| Compound | Space group | Functional | mh* (9° from a*) [m₀] | mh* (18° from b) [m₀] | Hole effective mass at 18° from the c* axis [m₀] |
|---|---|---|---|---|---|
| C16H10BrNO2 | P-1, no. 2 | r2SCAN+rVV10 | 5.7 | 15 | 40 |